We ran PBEsol, with HSE06's band energies on GaSiAsSe (P-3m1) and found that its acoustic scattering fraction of the p-type resistivity ρac/ρ (nearest 5%) is 15 %, its hole momentum relaxation time is 50 fs, its mobility of holes in the c direction for tetragonal, trigonal or hexagonal symmetry is 540 cm² V⁻¹ s⁻¹, its μp along the axis of maximum hole mobility, from full matrix elements is 540 cm² V⁻¹ s⁻¹, its p-type Seebeck coefficient magnitude predicted by that model for 10¹⁸ carriers/cm³ is 360 μV/K and its hole density-of-states effective mass (HSE06 bands) is 0.49 m0.
When Al2CS (P-3m1) (carriers: holes) is calculated with PBEsol, with HSE06's band energies, the acoustic scattering fraction of the p-type resistivity ρac/ρ (nearest 5%) is 20 % and the hole density-of-states effective mass (HSE06 bands) is 5.39 m0.